Q: What does NEVPT2 give for ZnWO4 (P2/c)?
A: The position of the ³T_2(³F) band of Ni²⁺ is 0.92 eV, the Ni²⁺ ³A_2 → ³T_1(F) transition energy is 1.61 eV and the Ni(II) ³T1(P) d–d band energy is 3.25 eV.